| compound | symmetry | case | theory | ambipolar mobility μa [cm²/Vs] |
|---|---|---|---|---|
| tetragonal ordered Mg0.5Hg0.5SiP2 | I-4 | carriers: both | PBEsol, with HSE06's band energies | 112 |